DFT results

Experiment gives Sc2Se3 (Fddd) a band gap of 2.13 eV. At the HSE06 level, trigonal Sc$_2$Se$_3$ (scandium(III) selenide) (P$\bar{3}$m1) shows a calculated smallest direct gap of 2.79 eV and a bandgap calculated with spin–orbit coupling (SOC) of 1.90 eV.
At the r2SCAN + spin-orbit coupling level, GaCr5Se8 (F-43m) shows a spin part of the magnetisation of 0.66 T.
At the PBEsol level, tetragonal Cu2 Mn1 Pt1 (P4/mmm) (at 2.5 GPa) shows a magnetic moment of 1.1 Bohr magnetons per atom.
According to HSE06, the random-alloy phase of ZnTi$_{0.75}$Ge$_{0.25}$O$_3$ (R$\bar{3}$) has a bandgap calculated with spin–orbit coupling (SOC) of 4.77 eV.
According to r2SCAN, TiPd2Cu2 (C2/m) has a Ti 3d partial density of states at the Fermi level per eV per Ti atom of 1.08, a Pd 4d partial density of states at the Fermi level per eV per Pd atom of 0.19 and a Cu 3d partial density of states at the Fermi level per eV per Cu atom of 0.090.
When Li (phase not stated) is measured, the band gap is 0 eV (a metal, no gap). According to PBEsol, fcc lithium has a calculated E$_{gap}$ of 0.0 eV.
At the PBEsol level, monoclinic Nb1 S5 Ta1 (Pm) shows a calculated E$_{gap}$ of 0.0 eV.
According to r2SCAN+U+rVV10, trigonal I6 Sb1 Tl1 V1 (P312) has a ΔE$_{hull}$ of 48 meV atom⁻¹, a ρ$_{calc}$ of 5.17 g cm⁻³ and a heat of formation with spin-orbit effects included of -0.508 eV/atom.
At the r2SCAN level, monoclinic Ga3 Ir2 La3 (C2/m) shows a resistivity–mean free path product along the worst axis of 31.3 ×10⁻¹⁶ Ω m².
According to r2SCAN+rVV10, monoclinic Ni1 Pd1 Ta1 Te3 (P2$_1$/m) has a V$_{zz}$(Ni) of 2.98 ×10²¹ V/m², a Ni quadrupolar asymmetry parameter η$_Q$ of 0.15, a size of the Ni NMR quadrupolar coupling C$_Q$ of 11.7 MHz, a highest NQR transition frequency for Ni of 5.87 MHz, a V$_{zz}$(Pd) of -5.22 ×10²¹ V/m² and a Pd quadrupolar asymmetry parameter η$_Q$ of 0.40.
According to r2SCAN+U+rVV10, monoclinic Cl6 Rb1 Sr1 Ti1 (Cc) has a hole eff. mass (b direction) of 9.2 m0, a hole mass m$_h$ at 9 degrees from [101] of 13 m0 and a hole mass m$_h$ at 19 degrees from [10$\bar{1}$] of 21 m0.
According to r2SCAN, rhombohedral F12 O1 Tl2 Zr3 (R$\bar{3}$m) has a size of the O NMR quadrupolar coupling C$_Q$ of 0.034 MHz and a highest NQR transition frequency for O of 0.010 MHz.